Computed values

DFT (r2SCAN) predicts that RbZnP3O9 [R32] (remark: signs depend on the cell's orientation) has a second harmonic generation (SHG) coefficient d11 of -0.41 pm/V. DFT (r2SCAN) predicts that ZnZrNb2O8 [P2] (remark: signs depend on the cell's orientation) has a second harmonic generation (SHG) coefficient d22 of -1.98 pm/V, a second harmonic generation (SHG) coefficient d16 of 1.54 pm/V, a second harmonic generation (SHG) coefficient d23 of 0.26 pm/V and a second harmonic generation (SHG) coefficient d14 of -0.17 pm/V. DFT (r2SCAN) predicts that BiAl(BO3)2 [C2] (remark: signs depend on the cell's orientation) has a second harmonic generation (SHG) coefficient d14 of -2.41 pm/V, a second harmonic generation (SHG) coefficient d22 of -1.99 pm/V, a second harmonic generation (SHG) coefficient d16 of -0.22 pm/V and a second harmonic generation (SHG) coefficient d23 of 0.12 pm/V. DFT (r2SCAN) gives GeAsP [P2_1] (remark: signs depend on the cell's orientation) a second harmonic generation (SHG) coefficient d14 of -44.5 pm/V, a second harmonic generation (SHG) coefficient d16 of 21.3 pm/V, a second harmonic generation (SHG) coefficient d22 of -13.5 pm/V and a second harmonic generation (SHG) coefficient d23 of 11.6 pm/V. DFT (r2SCAN) predicts that WMoO6 [R3m] (remark: signs depend on the cell's orientation) has a second harmonic generation (SHG) coefficient d33 of 26.7 pm/V, a second harmonic generation (SHG) coefficient d31 of 25.5 pm/V and a second harmonic generation (SHG) coefficient d22 of 15.2 pm/V. DFT (r2SCAN) predicts that BaBPO5 [P3_221] (remark: signs depend on the cell's orientation) has a second harmonic generation (SHG) coefficient d11 of 0.01 pm/V. DFT (r2SCAN) predicts that Tb3WO6(BO3) [P6_3] (remark: signs depend on the cell's orientation) has a second harmonic generation (SHG) coefficient d33 of -1.07 pm/V and a second harmonic generation (SHG) coefficient d31 of 0.21 pm/V. DFT (r2SCAN) gives BaAg2SnSe3S [P1] (remark: signs depend on the cell's orientation) a second harmonic generation (SHG) coefficient d13 of -5.01 pm/V, a second harmonic generation (SHG) coefficient d31 of -3.75 pm/V, a second harmonic generation (SHG) coefficient d14 of -3.03 pm/V and a second harmonic generation (SHG) coefficient d16 of -2.37 pm/V. DFT (r2SCAN) predicts that As2Te2O9 [Cc] (remark: signs depend on the cell's orientation) has a second harmonic generation (SHG) coefficient d33 of -3.20 pm/V, a second harmonic generation (SHG) coefficient d31 of -1.54 pm/V, a second harmonic generation (SHG) coefficient d12 of 1.34 pm/V, a second harmonic generation (SHG) coefficient d13 of 1.32 pm/V, a second harmonic generation (SHG) coefficient d32 of -1.21 pm/V and a second harmonic generation (SHG) coefficient d11 of 0.92 pm/V. DFT (r2SCAN) predicts that ZnGa2Se2S2 [P1] (remark: signs depend on the cell's orientation) has a second harmonic generation (SHG) coefficient d14 of -24.4 pm/V, a second harmonic generation (SHG) coefficient d23 of -4.13 pm/V, a second harmonic generation (SHG) coefficient d32 of 2.41 pm/V, a second harmonic generation (SHG) coefficient d22 of -2.35 pm/V, a second harmonic generation (SHG) coefficient d11 of -1.84 pm/V and a second harmonic generation (SHG) coefficient d33 of 1.24 pm/V. DFT (r2SCAN) gives SrCaZnP2 [Cmc2_1] (remark: signs depend on the cell's orientation) a second harmonic generation (SHG) coefficient d32 of 21.2 pm/V, a second harmonic generation (SHG) coefficient d31 of 10.8 pm/V and a second harmonic generation (SHG) coefficient d33 of -3.68 pm/V. DFT (r2SCAN) predicts that WO2F2 [Pmc2_1] (remark: signs depend on the cell's orientation) has a second harmonic generation (SHG) coefficient d33 of -12.4 pm/V, a second harmonic generation (SHG) coefficient d31 of -0.47 pm/V and a second harmonic generation (SHG) coefficient d32 of 0.19 pm/V. DFT (r2SCAN) predicts that half-Heusler TaIrGe (remark: signs depend on the cell's orientation) has a second harmonic generation (SHG) coefficient d14 of 26.1 pm/V. DFT (r2SCAN) predicts that ZrNbO4F [P222_1] (remark: signs depend on the cell's orientation) has a second harmonic generation (SHG) coefficient d14 of 1.28 pm/V. DFT (r2SCAN) predicts that Sr3SnSe4 [Pmm2] (remark: signs depend on the cell's orientation) has a second harmonic generation (SHG) coefficient d31 of -305 pm/V, a second harmonic generation (SHG) coefficient d33 of -63.1 pm/V and a second harmonic generation (SHG) coefficient d32 of -4.99 pm/V. DFT (r2SCAN) gives Y4Al4O11 [Pm] (remark: signs depend on the cell's orientation) a second harmonic generation (SHG) coefficient d31 of -6.65 pm/V, a second harmonic generation (SHG) coefficient d13 of 2.95 pm/V, a second harmonic generation (SHG) coefficient d33 of -2.82 pm/V, a second harmonic generation (SHG) coefficient d11 of -1.80 pm/V, a second harmonic generation (SHG) coefficient d32 of 1.44 pm/V and a second harmonic generation (SHG) coefficient d12 of 0.21 pm/V. DFT (r2SCAN) predicts that Ba3Sc2Ge4O14 [C2] (remark: signs depend on the cell's orientation) has a second harmonic generation (SHG) coefficient d22 of 1.60 pm/V, a second harmonic generation (SHG) coefficient d14 of 1.19 pm/V, a second harmonic generation (SHG) coefficient d16 of -0.81 pm/V and a second harmonic generation (SHG) coefficient d23 of -0.34 pm/V. DFT (r2SCAN) predicts that MgZn2O3 [Cc] (remark: signs depend on the cell's orientation) has a second harmonic generation (SHG) coefficient d33 of 6.57 pm/V, a second harmonic generation (SHG) coefficient d12 of 4.37 pm/V, a second harmonic generation (SHG) coefficient d11 of -4.25 pm/V, a second harmonic generation (SHG) coefficient d31 of -3.11 pm/V, a second harmonic generation (SHG) coefficient d32 of -2.90 pm/V and a second harmonic generation (SHG) coefficient d13 of 0.01 pm/V. DFT (r2SCAN) predicts that Zn2GaO2N [Cmc2_1] (remark: signs depend on the cell's orientation) has a second harmonic generation (SHG) coefficient d33 of 6.79 pm/V, a second harmonic generation (SHG) coefficient d31 of -3.19 pm/V and a second harmonic generation (SHG) coefficient d32 of -2.93 pm/V. DFT (r2SCAN) gives AlSbO4 [I41md] (remark: signs depend on the cell's orientation) a second harmonic generation (SHG) coefficient d33 of 0.76 pm/V and a second harmonic generation (SHG) coefficient d31 of 0.00 pm/V. DFT (r2SCAN) gives LaY3V4O16 [C222] (remark: signs depend on the cell's orientation) a second harmonic generation (SHG) coefficient d14 of 0.28 pm/V. DFT (r2SCAN) predicts that Ag2BeGeSe4 [I-4] (remark: signs depend on the cell's orientation) has a second harmonic generation (SHG) coefficient d14 of 66.1 pm/V and a second harmonic generation (SHG) coefficient d31 of 47.4 pm/V. DFT (r2SCAN) gives CuAl5Se8 [C2] (remark: signs depend on the cell's orientation) a second harmonic generation (SHG) coefficient d16 of 9.66 pm/V, a second harmonic generation (SHG) coefficient d23 of -7.70 pm/V, a second harmonic generation (SHG) coefficient d22 of 5.47 pm/V and a second harmonic generation (SHG) coefficient d14 of 2.91 pm/V. DFT (r2SCAN) gives Bi2WO6 [Aea2] (remark: signs depend on the cell's orientation) a second harmonic generation (SHG) coefficient d33 of -8.57 pm/V, a second harmonic generation (SHG) coefficient d31 of -6.32 pm/V and a second harmonic generation (SHG) coefficient d32 of -4.28 pm/V. DFT (r2SCAN) predicts that Cs2Sr2(CO3)3 [I2_13] (remark: signs depend on the cell's orientation) has a second harmonic generation (SHG) coefficient d14 of 0.03 pm/V. DFT (r2SCAN) predicts that GaAl2N3 [Cm] (remark: signs depend on the cell's orientation) has a second harmonic generation (SHG) coefficient d11 of -1.29 pm/V, a second harmonic generation (SHG) coefficient d32 of 1.06 pm/V, a second harmonic generation (SHG) coefficient d13 of -0.81 pm/V, a second harmonic generation (SHG) coefficient d33 of 0.09 pm/V, a second harmonic generation (SHG) coefficient d12 of 0.04 pm/V and a second harmonic generation (SHG) coefficient d31 of 0.04 pm/V.